r2SCAN+rVV10 predicts that Pnma LaScO3(100) on Fm-3m Al(110) (remark: this method missed its lab check) has a static permittivity of the film along the normal of 27.8. r2SCAN+rVV10 gives tetragonal LaOF(001) on hexagonal MoN(10-10) (remark: this method missed its lab check) a static permittivity of the film along the normal of 10.7.